GGA-PBEsol predicts that tetragonal In2SSn in No. 122 has a unit-cell volume (16 atoms) of 488.3 Å³.

r²SCAN predicts that tetragonal BiCuLi2S4 in No. 121 has a unit-cell volume of 342.2 Å³, a number of formula units Z of 2 and a volume per atom of 21.39 Å³.

GGA-PBEsol predicts that InGa2P3 in P3m1 has a unit-cell volume (Z = 1) of 131.2 Å³ and a volume per atom of 21.86 Å³.

r²SCAN gives tetragonal GaLa2Pd3Sn4 in No. 115 a unit-cell volume of 229.5 Å³, a number of formula units Z of 1 and a volume per atom of 22.95 Å³.

r²SCAN predicts that Ba5Ag2Zn in I4/mcm has a unit-cell volume (32 atoms) of 1330 Å³.

r²SCAN predicts that monoclinic Al6C2Mn3 in No. 5 has a unit-cell volume (44 atoms) of 593.1 Å³.

rVV10 predicts that orthorhombic AgBr2Cl2Cs2Li in No. 25 has a unit-cell volume of 255.0 Å³ and a number of atoms in the cell of 8.

r2SCAN0 gives monoclinic Al15AsHf7MgO40 in No. 6 a unit-cell volume (Z = 1) of 702.7 Å³.

r²SCAN predicts that FeNi2Ga in P4/mmm (remark: doubtful) has a unit-cell volume (4 atoms) of 46.65 Å³ and a volume per atom of 11.66 Å³.

r²SCAN gives triclinic O13P2Si4 in No. 2 a unit-cell volume of 260.3 Å³ and a number of formula units Z of 1.

r²SCAN gives orthorhombic AuBi2Sb2 in No. 41 a unit-cell volume (20 atoms) of 576.6 Å³.

MACE-MPA-0+D3(BJ) (machine-learned potential) predicts that Sc2OS2 in Cmc21 has a unit-cell volume (Z = 4) of 320.1 Å³.

r²SCAN gives Ni2GeSi in P21/c a unit-cell volume of 201.5 Å³, a number of formula units Z of 4 and a volume per atom of 12.59 Å³.

SevenNet-0 (machine-learned potential) gives monoclinic Se4Sn3 in No. 12 a unit-cell volume of 405.8 Å³ and a number of atoms in the cell of 14.

r²SCAN gives CaMg2CdTe3Se in C2/m a unit-cell volume of 434.9 Å³ and a number of formula units Z of 2.

GGA-PBEsol gives orthorhombic NbPt in No. 51 a unit-cell volume (4 atoms) of 63.64 Å³.

SevenNet-0 (machine-learned potential) predicts that tetragonal HfMg2O6Ti in No. 107 has a unit-cell volume of 272.9 Å³ and a number of formula units Z of 2.

EAM (force field) predicts that orthorhombic MoTa2W2 in No. 42 has a unit-cell volume of 331.6 Å³ and a number of formula units Z of 4.

LDA gives tetragonal BGa2LuRu2 in No. 123 a unit-cell volume (Z = 1) of 88.50 Å³.

r²SCAN gives monoclinic CdMg3S2Te3Zn in No. 8 a unit-cell volume of 567.4 Å³ and a number of formula units Z of 2.

r2SCAN+D3(BJ)-ATM predicts that rhombohedral O6Si2SrZn in No. 148 has a unit-cell volume (hexagonal axes) of 360.5 Å³, a number of atoms in the cell of 30 and a volume per atom of 12.02 Å³.

GGA-PBEsol predicts that cubic AgCu2Ni in No. 216 has a unit-cell volume of 200.0 Å³ and a number of atoms in the cell of 16.

r²SCAN gives rhombohedral CuO3P in No. 148 a unit-cell volume (hexagonal axes, Z = 18) of 1382 Å³.

r²SCAN gives cubic LiNi7 in No. 225 a unit-cell volume of 334.7 Å³ and a number of atoms in the cell of 32.

GGA-PBE predicts that monoclinic HfN7NbTaZr4 in No. 8 has a unit-cell volume of 326.4 Å³, a number of atoms in the cell of 28 and a volume per atom of 11.66 Å³.

r2SCAN+rVV10 gives rhombohedral KPd2Te3 in No. 166 a unit-cell volume (hexagonal axes, Z = 6) of 1050 Å³.

r²SCAN gives rhombohedral Fe4Ir7Mo in No. 160 a unit-cell volume (hexagonal axes, Z = 3) of 494.3 Å³.

PBE+D3(BJ) gives trigonal AlGa2In9Se9Te3 in No. 157 a unit-cell volume of 715.7 Å³ and a number of formula units Z of 1.

r²SCAN gives CdCr2Te4 in Fd-3m a unit-cell volume of 1590 Å³ and a number of formula units Z of 8.

r²SCAN gives monoclinic Li3PaS6Zr2 in No. 12 a unit-cell volume of 446.9 Å³ and a number of formula units Z of 2.

rSCAN predicts that BeSeO4 in I-4 has a unit-cell volume of 154.7 Å³ and a number of formula units Z of 2.

GGA-PBEsol gives orthorhombic AuBi4PdSb4 in No. 21 a unit-cell volume of 536.6 Å³, a number of formula units Z of 2 and a volume per atom of 26.83 Å³.